Q: What does DD-r²SCANH with spin-orbit coupling give for bismuth aluminum tungsten oxide (BiAlWO6) (P31c)?
A: The lowest direct band-to-band transition energy minus band gap in DD-r2SCANH is 0.24 eV.